La$_3$Pd$_4$Si$_4$ (Immm) by DFT-r2SCAN -> lightness (L*) 68, a* 7, b* (CIELAB color) 0.00, C* 7
AmF$_6$KNa (P$\bar{1}$) by DFT-r2SCAN -> zz component of the K electric-field-gradient tensor in its principal axis system -1.05 ×10²¹ V/m², K quadrupolar asymmetry parameter η$_Q$ 0.58, modulus of the potassium nuclear quadrupole coupling e²Qq/h 1.53 MHz, highest zero-field quadrupole resonance frequency of the K nuclei 0.806 MHz, zz component of the Na electric-field-gradient tensor in its principal axis system 1.68 ×10²¹ V/m², Na quadrupolar asymmetry parameter η$_Q$ 0.35
Th3Bi2N2 (C2/m) by r²SCAN+rVV10 -> absorptive part of the interband relative permittivity at 3 eV 18, absorptive part of the interband relative permittivity at 5 eV 10
Cr$_2$PtRb$_2$Te$_4$ (Fmmm) by r²SCAN+rVV10 -> total magnetic moment per atom 0.00 μ_B/atom
Ba$_3$Bi$_2$MgO$_9$ (P$\bar{3}$m1) by DFT-r2SCAN -> absorptive part of the interband relative permittivity at 3 eV 1.5, absorptive part of the interband relative permittivity at 5 eV 1.7
CdHg$_2$Te$_3$(0 1 0) (Cc), 6.9 Å thick film by DFT-HSE06 -> computed band gap E$_g$ 1.62 eV
CuLa$_2$O$_{12}$Se$_4$ (P2$_1$/c) by r²SCAN+U -> maximum integrated spin magnetization within an atomic sphere 0.70 μB, mean spin-splitting energy over the uppermost 1 eV of the occupied bands 0.007 eV, splitting between spin-up and spin-down bands averaged over the bottom 1 eV of empty states 0.001 eV, energy difference E$_{non}$-AM − E$_{AM}$ between the most stable non-altermagnetic and altermagnetic orders 0.0 meV per magnetic atom
GaRbSe$_2$ (C2/c) by DFT-HSE06 -> computed minimum direct energy gap 2.92 eV, computed band gap with SOC 2.89 eV
BiAlS3 (Ama2) by r²SCAN+rVV10 shifted to the HSE06 gap -> direct absorption onset at α = 1 μm⁻¹ 3.06 eV, computed optical absorption onset relative to E$_g$ 0.41 eV, direct absorption onset at α = 10 μm⁻¹ 3.31 eV, direct contribution to the absorption coefficient at 589 nm 0.00 per μm, limiting efficiency of a 0.5-micrometre-thick solar cell based on the direct absorption spectrum 3.7 %
HfVPd6 (P63/mmc) by DFT-r2SCAN -> formation energy from the elements -0.58 eV atom⁻¹
MnO$_6$Sm$_2$Ti (P2$_1$/c) by r²SCAN+U -> Pugh ratio (K/G) 2.25, compressional wave velocity 6.36 km/s, transverse sound velocity 3.36 km/s, average acoustic velocity 3.76 km/s, characteristic Debye temperature Θ 487 K, theoretical minimum κ$_L$ 1.4 W/mK
NdRbSe$_2$ (R$\bar{3}$m) by DFT-HSE06 (remark: 4f levels left out) -> computed band gap E$_g$ 2.65 eV